Simulation summary

According to DFT-r2SCAN, the S_N-N_i complex in GaN (gallium(III) nitride) (remark: the host may rearrange around S_N–N_i(+2)) has a pairing energy for S_N (q = +1) + N_i (q = +1) -> (S_N-N_i) (q = +2) (> 0 is attractive) of -2.23 eV.
According to DFT-HSE06, F on O's site next to interstitial H in HfZrO4 [Pc] (an ordered alloy) has a pairing energy for Fermi level at the host's own trapped hole's level (> 0 is attractive) of -0.09 eV, a pairing energy for Fermi energy at mid-gap (> 0 is attractive) of -0.09 eV, a pairing energy for Fermi energy at the conduction band edge (> 0 is attractive) of 0.77 eV and a pairing energy for neutral pair from neutral constituents (> 0 is attractive) of 2.81 eV.